DFT results

Task: estimate the r²SCAN+rVV10 result for NiV in P4/nmm.
Answer: unit cell volume (4 atoms) 46.79 Å³

Q: What does PBE give for F6In2Zr in C2/c?
A: The unit cell volume (Z = 4) is 853.6 Å³.

Q: What does HSE03 give for As4Ga3In2Sb in Cm?
A: The cell volume V is 526.4 Å³, the number of atoms in the cell is 20 and the volume per atom is 26.32 Å³.

Q: What does r2SCAN give for K2LaO10Sb3 in Pnn2?
A: The volume of the conventional unit cell is 896.0 Å³ and the number of atoms in the cell is 64.

Task: estimate the HSEsol result for ScAl2N3 in Imm2.
Answer: unit cell volume 137.6 Å³ and number of atoms in the cell 12

Q: What does PBEsol give for La2PtAl in R3m?
A: The unit-cell volume (hexagonal axes, 12 atoms) is 285.1 Å³.

Task: estimate the r²SCAN+rVV10 result for pyrite-type MgSe2 in Pa-3.
Answer: unit cell volume 267.4 Å³ and number of formula units Z 4

Task: estimate the LDA result for Ba2O6TiZr in P4/mmm.
Answer: unit cell volume (10 atoms) 133.1 Å³ and volume per atom 13.31 Å³

Q: What does PBEsol give for GeTe2 in P41212?
A: The unit cell volume is 372.5 Å³ and the number of atoms in the cell is 12.

Task: estimate the PET-MAD-S 1.6 (machine-learned potential) result for B2Cu2STe3 in C2.
Answer: cell volume 313.6 Å³ and number of formula units Z 2

Q: What does r2SCAN give for Ga3Ge2Y3Zn in P-62m?
A: The conventional cell volume (9 atoms) is 179.8 Å³.

Q: What does PBEsol+D3 give for BeHg3S3Te in R3m?
A: The conventional cell volume (hexagonal axes) is 561.7 Å³ and the number of atoms in the cell is 24.

Q: What does PBE give for HfN2Ti in P4/mmm?
A: The volume of the conventional unit cell is 42.91 Å³ and the number of formula units Z is 1.

Q: What does PET-OMat-S+D3(BJ) (machine-learned potential) give for LiYCl4 in C2/m?
A: The volume of the conventional unit cell is 294.9 Å³, the number of formula units Z is 2 and the volume per atom is 24.58 Å³.

Task: estimate the PBEsol result for BrHOPb in Pnma.
Answer: volume of the unit cell 295.6 Å³ and number of atoms in the cell 16

Q: What does PBE give for Ni2Pd in Immm?
A: The cell volume (Z = 2) is 74.97 Å³.

Task: estimate the PET-OMAD-S (machine-learned potential) result for TlSnBi in P3m1.
Answer: cell volume (3 atoms) 85.66 Å³ and volume per atom 28.55 Å³

Q: What does r2SCAN give for Mn4Fe3Ga2 in P-1?
A: The conventional cell volume is 240.5 Å³ and the number of formula units Z is 2.

Task: estimate the r²SCAN+rVV10 result for AgC4N3 in Ima2.
Answer: cell volume V (Z = 4) 473.9 Å³ and volume per atom 14.81 Å³

Task: estimate the r2SCAN result for α-BaO8P2Zr.
Answer: unit-cell volume (24 atoms) 360.7 Å³

Q: What does HSE06 give for HgS2Se2Zn3 in C2?
A: The volume of the conventional unit cell is 366.1 Å³, the number of atoms in the cell is 16 and the volume per atom is 22.88 Å³.

Q: What does PBEsol give for Fe7Pt2 in P-31m (remark: doubtful: the cells may be in different spin or electronic states, so their differences needn't come from the stated change)?
A: The volume of the conventional unit cell (Z = 1) is 112.4 Å³.

Task: estimate the PBEsol result for Ta2Cu in I4/mmm.
Answer: volume of the unit cell 93.98 Å³ and number of atoms in the cell 6

Task: estimate the PBEsol result for AlCCrNb in P-6m2.
Answer: unit cell volume (8 atoms) 101.0 Å³